Computed values

## MnNiAs in F-43m
r2SCAN results
energy above hull: 0.0 meV/atom
cohesive energy: 4.00 eV/atom
states at Fermi level: 0.29 per eV per atom
unenhanced Sommerfeld coefficient: 2.04 mJ/(mol K²)
density: 7.10 g/cm³